Within r²SCAN, SrAu4Zn [C2/m] is found to have a resistivity–mean free path product along the worst axis of 20.8 ×10⁻¹⁶ Ω m².
Al2CoSc8 [Immm, No. 71] was studied in r²SCAN, where its resistivity–mean free path product along the worst axis equals 37.0 ×10⁻¹⁶ Ω m² and its spin polarization of the current equals 13 %.
TaZr3Te8 [R-3m, No. 166] was studied in r2SCAN+rVV10, where its resistivity–mean free path product along the worst axis equals 193 ×10⁻¹⁶ Ω m².
Within r²SCAN, Os2ScK3O9 [P-3m1, No. 164] is found to have a resistivity–mean free path product along the worst axis of 106 ×10⁻¹⁶ Ω m².
Within r²SCAN, PdMg2Si [P63/mmc, No. 194] is found to have a resistivity–mean free path product along the worst axis of 28.8 ×10⁻¹⁶ Ω m².
Within r²SCAN, Al2Ir3Mo [P4/mmm, No. 123] is found to have a resistivity–mean free path product along the worst axis of 21.1 ×10⁻¹⁶ Ω m².
CrB-type AlZr was studied in r²SCAN, where its resistivity–mean free path product along the worst axis equals 22.2 ×10⁻¹⁶ Ω m².
Within r²SCAN, ZrNiRhZn [I-4m2] is found to have a resistivity–mean free path product along the worst axis of 42.8 ×10⁻¹⁶ Ω m².
SnLa4Te2S [Imma, No. 74] was studied in r2SCAN+rVV10, where its resistivity–mean free path product along the worst axis equals 32.6 ×10⁻¹⁶ Ω m².
ordered HfGa0.5Al1.5 [R-3m, No. 166] was studied in r²SCAN, where its resistivity–mean free path product along the worst axis equals 44.9 ×10⁻¹⁶ Ω m².
NiYSi [I41md, No. 109] was studied in r²SCAN, where its resistivity–mean free path product along the worst axis equals 16.7 ×10⁻¹⁶ Ω m².
SnInPd2 [Pmmn, No. 59] was studied in r²SCAN, where its resistivity–mean free path product along the worst axis equals 16.8 ×10⁻¹⁶ Ω m².
Cu2Ni5Co [I4/mmm, No. 139] was studied in r²SCAN, where its resistivity–mean free path product along the worst axis equals 12.3 ×10⁻¹⁶ Ω m².
Within r²SCAN, Zn5Pt6Pd [Immm, No. 71] is found to have a resistivity–mean free path product along the worst axis of 14.9 ×10⁻¹⁶ Ω m².
AuPt2Mg8 [Immm, No. 71] was studied in r²SCAN, where its resistivity–mean free path product along the worst axis equals 18.1 ×10⁻¹⁶ Ω m².
Ga3AgSc6 [P21/m, No. 11] was studied in r²SCAN, where its resistivity–mean free path product along the worst axis equals 42.0 ×10⁻¹⁶ Ω m² and its spin polarization of the current equals -8 %.